Q: What does DFT-r2SCAN give for Ga1 Ni2 (C2/m)?
A: The electric field gradient Vzz at Ga is 2.91 ×10²¹ V/m², the asymmetry parameter of the electric field gradient at Ga is 0.25, the magnitude of CQ(Ga) is 12.0 MHz and the highest pure quadrupole resonance frequency of gallium is 6.07 MHz.

Experiment gives Cd1 Se1 (hexagonal, P63mc) a formation enthalpy of -136 kJ/mol, or -0.705 eV/atom.
Task: estimate the r2SCAN+rVV10 result for Cd1 Se1 (Pmmn).
Answer: E_form -0.63 eV per atom